Simulation summary

PBE+U predicts that triclinic V$_4$Mn$_2$Fe$_3$O$_{18}$ (P$\bar{1}$) (remark: another spin order may be lower) has a M$_{tot}$ per f.u. of 2.00 μB.

HSEsol gives monoclinic Sr$_{16}$SnV$_7$O$_{32}$ (C2/m) (remark: the magnetic order is undecided) a M$_{tot}$ per f.u. of 1.00 μB.

PBEsol predicts that tetragonal Mn$_2$CoPt (P4/mmm) has a M$_{tot}$ per f.u. of 9.0 μB.

BLYP predicts that monoclinic tungsten violet oxide has a M$_{tot}$ per f.u. of 0.00 μB.

r2SCAN gives SrHgSiS4 (Ama2) a M$_{tot}$ per f.u. of 0.00 μB.

HSE06 gives tetragonal HeCoF$_3$ (I4/mcm) a M$_{tot}$ per f.u. of 0.00 μB.

r2SCAN gives hexagonal CeRe$_3$C$_2$ (P6/mmm) a M$_{tot}$ per f.u. of 0.00 μB.

r2SCAN+rVV10 predicts that hexagonal ZrAs$_2$Se$_5$ (P$\bar{6}$m2) has a M$_{tot}$ per f.u. of 0.00 μB.

HISS gives tetragonal ZrScRu$_2$Co$_4$C$_2$ (I4/mmm) (remark: another spin order may be lower) a M$_{tot}$ per f.u. of 4.12 μB.

r2SCAN predicts that orthorhombic ZnBe$_2$S$_3$ (Cmc2$_1$) has a M$_{tot}$ per f.u. of 0.00 μB.

r2SCAN+rVV10 predicts that rhombohedral Zr$_2$Fe$_3$W (R$\bar{3}$m) (remark: another spin order may be lower) has a M$_{tot}$ per f.u. of 5.28 μB.

r2SCAN gives LiTi2VN4 (I-4m2) a M$_{tot}$ per f.u. of 0.00 μB.

HSE06 gives triclinic BaHgInF$_7$ (P1) a M$_{tot}$ per f.u. of 0.00 μB.

HSE06+D3 predicts that tetragonal AgGa$_2$AsP$_4$ (I$\bar{4}$2m) has a M$_{tot}$ per f.u. of 0.00 μB.

r2SCAN gives Hf3FeZn (Fmmm) a M$_{tot}$ per f.u. of 0.00 μB.

r2SCAN+rVV10 gives monoclinic ZnBe$_2$MoN$_4$ (Pc) a M$_{tot}$ per f.u. of 0.00 μB.

BEEF-vdW gives tetragonal Co$_5$Al (P4/mmm) a M$_{tot}$ per f.u. of 6.99 μB.

r2SCAN gives Ba5Sr3Au2 (Ibam) a M$_{tot}$ per f.u. of 0.05 μB.

r2SCAN+rVV10 predicts that Li4MnZr2Br12 (Cmmm) (remark: the magnetic order is undecided) has a M$_{tot}$ per f.u. of 5.00 μB.

r2SCAN gives TmGaO3 (P63/mmc) (remark: 4f moments left out) a M$_{tot}$ per f.u. of 0.00 μB.

r2SCAN predicts that tetragonal Ag$_2$BeSnTe$_4$ (I$\bar{4}$) has a M$_{tot}$ per f.u. of 0.00 μB.

r2SCAN+SOC predicts that orthorhombic IrTl$_2$BiO$_8$ (Cmmm) (remark: another spin order may be lower) has a M$_{tot}$ per f.u. of 1.76 μB.

r2SCAN+rVV10 predicts that tetragonal Th$_2$Ge$_2$Te (I4/mmm) has a M$_{tot}$ per f.u. of 0.00 μB.

r2SCAN gives hexagonal SrAuAs (P6$_3$/mmc) a M$_{tot}$ per f.u. of 0.00 μB.